Calculated properties

LuLi6Sb3 (R-3m, no. 166) (gap: HSE06, wavelength: 589, thickness: 500) was studied in r2SCAN+rVV10, where its theoretical Kane energy parameter of the lowest vertical band-to-band transition equals 0.46 eV.
BaSnF4 (P4/nmm) was studied in r2SCAN, where its theoretical Kane energy parameter of the lowest vertical band-to-band transition equals 3.93 eV.